Simulation summary

At the r2SCAN level, cubic antiperovskite Ca3GeO [Pm-3m] shows a cell volume V (5 atoms) of 104.9 Å³.